Computed values

crystal; space group; system; method; remark; result; experiment
TlPa(BO₃)₂; C2/c, No. 15; -; r2SCAN; -; "electron density of states mass 27 m_e; effective density of conduction states at 300 K 3.6e+21 per cm³; distance to the next conduction band 0.00 eV; hole mass 4.9 m_e; hole density of states mass 8.4 m_e; effective density of valence states at 300 K 6.1e+20 per cm³"; -
LaRhGe₂; Cmcm, No. 63; -; r2SCAN; metallic, and in good metals electrons carry most of the heat; "electronic thermal conductivity by Wiedemann Franz at 300 K 24 W/(m K); bulk over shear modulus 2.51; longitudinal sound speed 4.59 km/s; transverse sound speed 2.34 km/s; mean sound speed 2.63 km/s; Debye temperature 285 K; minimum lattice thermal conductivity 0.68 W/(m K)"; -
Ba₂HfO₄; Pbam, No. 55; -; r2SCAN; -; formation energy -3.28 eV per atom; -
Cu₂ZnSiSe₄; Pmn2₁, No. 31; -; HSE06; -; "calculated least direct gap 1.68 eV; calculated band gap with spin-orbit coupling 1.65 eV; density 5.17 g/cm³; energy above competing phases -15 meV/atom"; smallest direct gap 2.35 eV (wurtz-stannite, 300 K), band gap 2.15 eV (wurtz-stannite, indirect, E perpendicular to c, extrapolated to 0 K), density 5.25 g/cm³ (orthorhombic wurtz-stannite, calculated from X-ray cell)
NaCaFe₂Te₄; P2/m, No. 10; -; r2SCAN; -; "shear modulus 22 GPa; Young's modulus 57 GPa"; -
åkermanite-type Ba₂CoGe₂O₇; -; -; r²SCAN+U; -; "electron density of states mass 0.43 m_e; effective density of conduction states at 300 K 7.2e+18 per cm³; distance to the next conduction band of its spin 1.11 eV; hole mass 24 m_e; hole density of states mass 15 m_e; effective density of valence states at 300 K 1.4e+21 per cm³"; -
Ti₅Rh₄Pt; P4/mmm, No. 123; -; r2SCAN; -; "elastic constant (C11) 300 GPa; elastic constant (C12) 111 GPa; elastic constant (C13) 162 GPa; elastic constant (C33) 292 GPa; elastic constant (C44) 66.8 GPa; elastic constant (C66) 48.8 GPa"; -
ScAlCO; R3̄m, No. 166; -; r2SCAN; -; "rms displacement along one axis at 0 K (Sc) 0.043 Å; rms displacement along one axis at 0 K (Al) 0.043 Å; rms displacement along one axis at 0 K (C) 0.053 Å; rms displacement along one axis at 0 K (O) 0.053 Å"; -
Pr₃UO₆Cl₃; P6₃/m, No. 176; at 600 K; r2SCAN; -; "lattice thermal conductivity within one 100 nm grain (a) 0.76 W/(m K); lattice thermal conductivity within one 100 nm grain (b) 0.76 W/(m K); lattice thermal conductivity within one 100 nm grain (c) 1.5 W/(m K)"; -
RbAu₃Sn₄; P4/mmm, No. 123; -; r2SCAN; with spin-orbit coupling; energy above competing phases 51 meV/atom; -
Rh₅Al₆; Immm, No. 71; (011) surface plane, top layer Al, then Rh and Al; r2SCAN; -; work function 4.07 eV; -
Ba₂CaAl₂P₄; C2/m, No. 12; H interstitial; r²SCAN+rVV10 with HSE06 band edges; -; "transition level above valence band (+1/-1) 0.84 eV; transition level below conduction band (+1/-1) 0.17 eV"; -